MoCu (space group P-6m2) by LDA → volume of the conventional unit cell (Z = 1) 26.72 Å³
Al3AsGa2Sb4 (space group Cm) by HSE06 → unit cell volume 557.7 Å³, number of atoms in the cell 20, volume per atom 27.88 Å³
Al4Cu2LaSi (space group Pmm2) by r2SCAN+rVV10 → volume of the conventional unit cell 140.7 Å³, number of atoms in the cell 8
antimony(III) bromide (space group P-1) by r2SCAN+D3(BJ) → unit cell volume 289.0 Å³, number of atoms in the cell 8
Ga4Mn5V (space group P4/mmm) by r2SCAN → volume of the unit cell (10 atoms) 142.8 Å³
BaGeRh2Sn (space group I4mm) by r2SCAN → volume of the unit cell 229.3 Å³, number of atoms in the cell 10
zirconium orthogermanate (space group Cmmm) by PBEsol → cell volume V 133.6 Å³, number of formula units Z 2, volume per atom 11.13 Å³
CsAuTeSe2 (space group C2/c) by r2SCAN+D3(BJ)-ATM → cell volume V 679.3 Å³, number of formula units Z 4, volume per atom 33.96 Å³
GdRh (space group Pm-3m) by r2SCANh → cell volume V 41.20 Å³, number of atoms in the cell 2
CoRh2Ti (space group C2/m) by GAM (remark: doubtful) → volume of the conventional unit cell 110.8 Å³, number of atoms in the cell 8, volume per atom 13.85 Å³
Na2CdS2 (space group Pbcn) by r2SCAN → cell volume V (20 atoms) 476.4 Å³, volume per atom 23.82 Å³
Al3CoTi2 (space group Pmm2) by MACE-MPA-0 (machine-learned potential) → unit-cell volume 178.1 Å³, number of atoms in the cell 12